First-principles data

formula & symmetry & method & unit cell volume [Å³] & number of atoms in the cell \\
\hline
PbSn2IF5 & Cm & GGA-PBE & 408.8 & 18 \\